DFT results

Formula & Space group & Functional & Result \\
\hline
VWMoPd & I4mm & HSE06 & conventional cell volume (Z = 8) 473.7 Å³; volume per atom 14.80 Å³ \\
SrCaNI & R-3m & SCAN+rVV10 & cell volume V (hexagonal axes, 24 atoms) 589.7 Å³; volume per atom 24.57 Å³ \\
Sc$_4$AsTe$_4$ & I4/m, #87 & r2SCAN & volume of the unit cell 485.3 Å³; number of atoms in the cell 18 \\
Pt4NiCu3 & P4/mmm & LDA & volume of the conventional unit cell (Z = 1) 102.6 Å³ \\
HfCu$_4$ZnAl$_2$ & P4/mmm, #123 & r2SCAN & volume of the unit cell (8 atoms) 110.7 Å³ \\
Ce$_4$AuAgCu$_2$ & Pmmm, #47 & PET-OMat-S (machine-learned potential) & unit cell volume (8 atoms) 175.9 Å³; volume per atom 21.99 Å³ \\
BaPbUCoO$_6$ & P4/nmm, #129 & r2SCAN & unit cell volume 297.8 Å³; number of atoms in the cell 20 \\
Bi2Ti4O11 & C2/m & r2SCAN & conventional cell volume 414.7 Å³; number of formula units Z 2 \\